First-principles data

Task: estimate the DFT-r2SCAN result for triclinic Au3ScO6 (space group P-1).
Answer: density ρ 9.01 g/cc, energy above the convex hull of competing phases -19 meV atom⁻¹ and cohesive energy per atom 4.23 eV/atom

Q: What does DFT-r2SCAN give for rhombohedral RbNaGa2Br8 (space group R-3)?
A: The r2SCAN band gap without spin-orbit coupling is 4.12 eV.

Task: estimate the DFT-PBEsol result for triclinic Ti4GeSi7 (space group P-1).
Answer: energy of the highest-frequency phonon mode 56 meV

Task: estimate the r2SCAN+rVV10 result for monoclinic Ca5PbCl12 (space group C2/m).
Answer: calculated band gap Eg 4.66 eV